| formula | symmetry | case | theory | remark | result |
|---|---|---|---|---|---|
| amorphous Al61Zr31Hf8 oxide | - | - | r²SCAN+rVV10 | a learned potential made the glass | optical dielectric constant 3.61; static relative permittivity 14.0 |
| Ba3Mn2O8 | R-3m, rhombohedral | 300 K | r²SCAN+U | - | κph ∥ a 0.93 W/mK; lattice thermal conductivity κl in the b direction 0.93 W/mK; κph ∥ c 1.1 W/mK |
| C10H10Br2N2Pd | C2/m, monoclinic | - | r²SCAN+rVV10 | - | calculated bandgap energy 2.25 eV |
| ScTaCo2Sb2 | Pmn2_1, orthorhombic | - | HSE06 + spin-orbit coupling | - | Seebeck tensor component Saa at 600 K without doping 473 μV/K; Seebeck tensor component Saa at 900 K without doping 219 μV/K; intrinsic Seebeck coefficient along the b axis at 600 K -943 μV/K; intrinsic Seebeck coefficient along the b axis at 900 K -496 μV/K; c-axis Seebeck coefficient αc (undoped, T = 600 K) -161 μV/K; c-axis Seebeck coefficient αc (undoped, T = 900 K) -205 μV/K |